Simulation summary

- BaBiO₅N [Cm, monoclinic], electrons in the conduction band: HSE06 with spin–orbit coupling Seebeck coefficient S at T = 900 K and doping concentration 1e+18 cm⁻³ -736 μV K⁻¹, Seebeck coefficient S at T = 900 K and doping concentration 1e+19 cm⁻³ -537 μV K⁻¹, Seebeck coefficient S at T = 900 K and doping concentration 1e+20 cm⁻³ -339 μV K⁻¹, Seebeck coefficient S at T = 900 K and doping concentration 1e+21 cm⁻³ -140 μV K⁻¹
- Ca5Mn4O9 [Cm], at 300 K: r2SCAN+U intragrain lattice thermal conductivity along a for a grain size of 100 nm 2.3 W/(m·K), lattice thermal conductivity κ_L of an individual 100 nm crystallite along the b axis 3.2 W/(m·K), intragranular κ_lat along the c axis (grain size 100 nm) 2.2 W/(m·K)
- Ba2In4Ga3Bi [P-4m2]: r²SCAN per-atom electron population of the occupied Bi(6p) states 3.4, DOS-weighted average of E − E_F over occupied Bi 6p states -3.34 eV
- Ga₃InP₂Sb₂ [Cmm2, orthorhombic], Cmm2 site ordering: r²SCAN lattice parameter along the a axis 8.309 Å, cell length b 8.363 Å, lattice constant c 5.921 Å, density 5.080 g/cm³, avg. NN distance r_NN 2.497 Å
- Pt₂SmB₂C [I4/mmm, tetragonal]: r²SCAN density 12.18 g/cm³, formation energy with respect to competing phases 26 meV per atom, density of states at the Fermi level 0.36 per eV per atom
- Ga₂Zn₂Sr₃ [C2/m, monoclinic]: r²SCAN ρλ product along the least favorable axis 50.6 ×10⁻¹⁶ Ω m²
- CdY₂Ge₂ [P4/mbm, tetragonal], electrons in the conduction band: HSE06 with spin–orbit coupling maximum PF/τ at 300 K 0.0094 ×10¹⁰ W/(m K² s)
- Ga₂Zn₂La [I4/mmm, tetragonal]: r²SCAN (remark: metallic, and in good metals electrons carry most of the heat) ratio of bulk to shear moduli (K/G) 1.52, compressional wave velocity 4.65 km/s, shear-wave speed c_s 2.75 km/s, average sound speed v_avg 3.05 km/s, Debye temperature 337 K, glass limit of κ_lat 0.78 W/(m·K)
- TiNiSi-type SnPdLa: MS-PBEl (remark: doubtful: it includes the strain energy of another functional's geometry) ΔH_f -1.0 eV/atom
- Ti2MnAg [P4/mmm]: r²SCAN per-atom electron population of the occupied Ti(3d) states 2.9, DOS-weighted average of E − E_F over occupied Ti 3d states -1.92 eV, per-atom electron population of the occupied Mn(3d) states 6.0, DOS-weighted average of E − E_F over occupied Mn 3d states -1.84 eV, per-atom electron population of the occupied Ag(4d) states 9.8, DOS-weighted average of E − E_F over occupied Ag 4d states -5.42 eV
- Rh₅MnHf₆ [Immm, orthorhombic]: r²SCAN density of states at the Fermi level with spin-orbit coupling 0.81 per eV per atom, binding energy per atom relative to free atoms (SOC included) 6.23 eV/atom
- TiCrAgS₄ [P2/m, monoclinic]: HSE06 theoretical smallest direct band-gap energy E_g,dir 0.70 eV
- amorphous Ta54Ti36Si10 oxide: r2SCAN+rVV10 (remark: a learned potential made the glass) density 6.07 g/cm³
- Pb₄SrSe₅ [I4/m, tetragonal], (110) surface: r2SCAN+rVV10 surface energy γ 0.5 J m⁻²
- Cr₂MnNa₂Se₆ [C2/m, monoclinic]: r2SCAN shifted to the HSE06 gap RI at 589 nm (along c) 2.91, refractive index n at 589 nm for polarisation normal to (100) 3.46, refractive index at 589 nm for light polarized along b 3.48
- SnPt₄Pd₃ [Pmma, orthorhombic]: r²SCAN interband imaginary permittivity ε″ at 0.5 eV 109, interband imaginary permittivity ε″ at 0.75 eV 66, interband imaginary permittivity ε″ at 1 eV 49, interband imaginary permittivity ε″ at 1.25 eV 38, interband imaginary permittivity ε″ at 1.5 eV 29, interband imaginary permittivity ε″ at 2 eV 19